Computed values

Np2UCa3N6 [C2/m, #12]
functional: DFT-HSE06
theoretical least direct gap: 0.29 eV

SrAs2S4 [P1]
functional: DFT-HSE06
theoretical least direct gap: 2.25 eV
theoretical band gap with spin-orbit coupling: 2.15 eV